First-principles data

Sr3NiIrO6 in R-3c, In substituting for Ni, 1 in 4 | r²SCAN (remark: doubtful) | total spin moment per cell 8.931 μB
I4/m Nb5Se4(100) on Pn-3m SiC2N4(100) | r²SCAN+rVV10 (remark: this method failed a lab check: work of separation) | work of separation 0.86 J/m²
tetragonal CaIr$_{2}$Zn$_{4}$ in I4/mmm, tetragonal | r²SCAN | ε″ (interband, 3 eV) 8.8 | ε″ (interband, 5 eV) 10
hexagonal Cu$_{3}$Ta$_{4}$(11-21) in P6/mmm, hexagonal | r²SCAN | γ$_{surf}$ 2.52 J/m²
monoclinic KS$_{4}$SiYb in P2$_{1}$, monoclinic | HSE | computed band gap 2.02 eV; vs experimental value: KS4SiYb (monoclinic): band gap = 2.34 eV (single crystal)
Sc4S4Br in I4/m | r²SCAN | shear modulus 51 GPa | modulus of elasticity in tension 125 GPa
triclinic Nb$_{3}$O$_{24}$P$_{6}$V in P1, triclinic | r²SCAN+U | shortest P–O distance 1.49 angstrom | shortest Nb–O distance 1.94 angstrom | shortest V–O distance 1.99 angstrom
monoclinic Ba$_{4}$F$_{2}$O$_{3}$ in C2/m, monoclinic | r²SCAN | stiffness coefficient c$_{46}$ -3.9 GPa
monoclinic MgS$_{6}$Y$_{5}$ in C2/m, monoclinic | r²SCAN | magnesium electric field gradient (V$_{zz}$) -0.16 ×10²¹ V/m² | asymmetry parameter η of the Mg EFG tensor 0.09 | unsigned quadrupole coupling constant (QCC) of Mg 0.758 MHz | highest-frequency Mg NQR line 0.227 MHz
rhombohedral C$_{3}$Ca$_{2}$K$_{2}$O$_{9}$ in R3, rhombohedral | r²SCAN | Pugh's ductility index (B/G) 2.55 | speed of sound (longitudinal) 5.34 km s⁻¹ | S-wave velocity V$_{S}$ 2.71 km s⁻¹ | average acoustic velocity 3.04 km s⁻¹ | T$_{D}$ 383 K | κ$_{min}$ 1.1 W/mK
rhombohedral Hf$_{3}$N$_{4}$Ti(10-11) in R-3m, rhombohedral, terminated by Hf over N and N | r²SCAN | vacuum work function 4.07 eV
monoclinic C$_{3}$H$_{4}$N$_{4}$O in P2$_{1}$/c, monoclinic | HSE | computed minimum vertical gap between the valence and conduction bands 5.34 eV | computed SOC-corrected band gap 5.24 eV
monoclinic CaI$_{4}$Pb in C2/m, monoclinic | r²SCAN+rVV10 | crystal density 5.05 g/cm³ | ΔE vs. competing phases 1 meV/atom | cohesive energy E$_{c}$ 3.15 eV/atom
orthorhombic C$_{12}$H$_{8}$N$_{2}$O$_{4}$S$_{3}$ in P2$_{1}$2$_{1}$2, orthorhombic | HSE | computed band gap 3.01 eV
monoclinic Am$_{5}$O$_{12}$V$_{2}$ in C2/m, monoclinic | r²SCAN+U | saturation magnetization 1.30 T | spin polarization at the Fermi level 100 %
triclinic BaO$_{3}$Si in P-1, triclinic | r²SCAN | bulk modulus B$_{0}$ 66 GPa